Computed values

We ran r²SCAN on Cu2InGaSe4 (I-42m) and found that its nearest neighbours (Cu–Se) is 2.41 Å, its nearest neighbours (Ga–Se) is 2.44 Å and its nearest neighbours (In–Se) is 2.62 Å.
We ran r²SCAN+rVV10 on C14H10N2O (P2_1) and found that its formation energy is -0.02 eV per atom.
We ran r²SCAN on TaWMoMn (F-43m) and found that its permittivity at 633 nm (ε1) is -1.0 and its permittivity at 633 nm (ε2) is 41.
When monolayer GaS on Au(110) is calculated with r²SCAN+rVV10, the unrelaxed work of separation is 0.530 J/m², the spacing is 2.59 Å, the work function of the contact is 5.03 eV and the change of vacuum level on adding the sheet is -0.809 eV.
When La3Ni2N3P2 (I4/mmm) is calculated with SevenNet-0 (machine-learned potential), the bulk modulus is 149 GPa.
We ran HSE06 + SOC on conduction electrons in Li2NbO3 (C2/m) and found that its Seebeck coefficient at 300 K (doping 1e+18 per cm³) is -640 μV/K, its Seebeck coefficient at 300 K (doping 1e+19 per cm³) is -443 μV/K, its Seebeck coefficient at 300 K (doping 1e+20 per cm³) is -250 μV/K and its Seebeck coefficient at 300 K (doping 1e+21 per cm³) is -87 μV/K.
When face-centered cubic Au (111) deposited on TiO2 (110) (P4_2/mnm) is calculated with r²SCAN+rVV10 (remark: this method failed a lab check: work of separation), the work of separation is 0.566 J/m².
We ran r²SCAN+D3(BJ) on RbScTe2 (P6_3/mmc) and found that its volume is 33.5 Å³ per atom.